{"formula": "tetragonal CuSnSb2", "sg": "No. 122", "xc": "r2SCAN+rVV10", "electric field gradient (EFG) Vzz at antimony nuclei [×10²¹ V/m²]": -20.8, "quadrupole asymmetry parameter for antimony": 0.66, "Sb quadrupolar coupling magnitude [MHz]": 273, "highest Sb NQR frequency [MHz]": 76.3}
{"formula": "orthorhombic KGeON", "sg": "No. 29", "xc": "r2SCAN", "electric field gradient (EFG) Vzz at potassium nuclei [×10²¹ V/m²]": 1.33, "quadrupole asymmetry parameter for potassium": 0.92, "K quadrupolar coupling magnitude [MHz]": 1.95, "highest K NQR frequency [MHz]": 1.10, "electric field gradient (EFG) Vzz at germanium nuclei [×10²¹ V/m²]": -6.00, "quadrupole asymmetry parameter for germanium": 0.40}
{"formula": "monoclinic LaMgSi", "sg": "No. 12", "xc": "r2SCAN", "electric field gradient (EFG) Vzz at lanthanum nuclei [×10²¹ V/m²]": 5.11, "quadrupole asymmetry parameter for lanthanum": 0.51, "La quadrupolar coupling magnitude [MHz]": 25.4, "highest La NQR frequency [MHz]": 5.30, "electric field gradient (EFG) Vzz at magnesium nuclei [×10²¹ V/m²]": -0.44, "quadrupole asymmetry parameter for magnesium": 0.65}
{"formula": "trigonal Rb3Li2AuF9", "sg": "No. 164", "xc": "r2SCAN", "electric field gradient (EFG) Vzz at lithium nuclei [×10²¹ V/m²]": 0.21, "quadrupole asymmetry parameter for lithium": 0.04, "Li quadrupolar coupling magnitude [MHz]": 0.208, "highest Li NQR frequency [MHz]": 0.104}
{"formula": "tetragonal Ca2Ni4InSb3", "sg": "No. 115", "xc": "r2SCAN", "electric field gradient (EFG) Vzz at calcium nuclei [×10²¹ V/m²]": 0.72, "quadrupole asymmetry parameter for calcium": 0.96, "Ca quadrupolar coupling magnitude [MHz]": 0.712, "highest Ca NQR frequency [MHz]": 0.137, "electric field gradient (EFG) Vzz at indium nuclei [×10²¹ V/m²]": -9.41, "quadrupole asymmetry parameter for indium": 0.00}
{"formula": "NiAs-type TiAs", "sg": "No. 194", "xc": "r2SCAN", "electric field gradient (EFG) Vzz at titanium nuclei [×10²¹ V/m²]": -5.34, "quadrupole asymmetry parameter for titanium": 0.00, "Ti quadrupolar coupling magnitude [MHz]": 31.9, "highest Ti NQR frequency [MHz]": 6.83, "electric field gradient (EFG) Vzz at arsenic nuclei [×10²¹ V/m²]": 1.67, "quadrupole asymmetry parameter for arsenic": 0.00}
{"formula": "monoclinic C7H6N2S", "sg": "No. 11", "xc": "r2SCAN+rVV10", "electric field gradient (EFG) Vzz at nitrogen nuclei [×10²¹ V/m²]": -6.35, "quadrupole asymmetry parameter for nitrogen": 0.35, "N quadrupolar coupling magnitude [MHz]": 3.14, "highest N NQR frequency [MHz]": 2.63, "electric field gradient (EFG) Vzz at sulfur nuclei [×10²¹ V/m²]": 21.8, "quadrupole asymmetry parameter for sulfur": 0.33}
{"formula": "hexagonal LaMgCu", "sg": "No. 189", "xc": "r2SCAN", "electric field gradient (EFG) Vzz at lanthanum nuclei [×10²¹ V/m²]": 0.88, "quadrupole asymmetry parameter for lanthanum": 0.55, "La quadrupolar coupling magnitude [MHz]": 4.40, "highest La NQR frequency [MHz]": 0.914, "electric field gradient (EFG) Vzz at magnesium nuclei [×10²¹ V/m²]": -0.28, "quadrupole asymmetry parameter for magnesium": 0.58}
{"formula": "LiPd5Tl2", "sg": "I4/mmm", "xc": "r2SCAN", "electric field gradient (EFG) Vzz at lithium nuclei [×10²¹ V/m²]": -0.13, "quadrupole asymmetry parameter for lithium": 0.00, "Li quadrupolar coupling magnitude [MHz]": 0.121, "highest Li NQR frequency [MHz]": 0.061, "electric field gradient (EFG) Vzz at thallium nuclei [×10²¹ V/m²]": 8.67, "quadrupole asymmetry parameter for thallium": 0.10}
{"formula": "tetragonal Ca2Au5Ga2", "sg": "No. 123", "xc": "r2SCAN", "electric field gradient (EFG) Vzz at gallium nuclei [×10²¹ V/m²]": 0.85, "quadrupole asymmetry parameter for gallium": 0.00, "Ga quadrupolar coupling magnitude [MHz]": 3.52, "highest Ga NQR frequency [MHz]": 1.76}
{"formula": "La2Pt4GaAl", "sg": "P-3m1", "xc": "r2SCAN", "electric field gradient (EFG) Vzz at lanthanum nuclei [×10²¹ V/m²]": -10.7, "quadrupole asymmetry parameter for lanthanum": 0.00, "La quadrupolar coupling magnitude [MHz]": 53.3, "highest La NQR frequency [MHz]": 11.4, "electric field gradient (EFG) Vzz at gallium nuclei [×10²¹ V/m²]": 8.54, "quadrupole asymmetry parameter for gallium": 0.00}
{"formula": "trigonal LiCaNiF6", "sg": "No. 163", "xc": "r2SCAN+U", "electric field gradient (EFG) Vzz at fluorine nuclei [×10²¹ V/m²]": 9.07, "quadrupole asymmetry parameter for fluorine": 0.29}